r2SCAN+rVV10 predicts that Lu₄PNCl₄ [P3̄m1, trigonal] has a ΔEf of -2.19 eV/atom.
WC predicts that HfV2NbN4 [P-6m2] has a DOS within ~0.2 eV of EF of 0.268 states/eV per atom.
DFT (r2SCAN) gives CdZnTi₂O₆ [R3, rhombohedral] a calculated band gap Eg of 3.22 eV.
DFT (PBE) gives A15 V₃Ir a DOS within ~0.2 eV of EF of 0.661 states/eV per atom.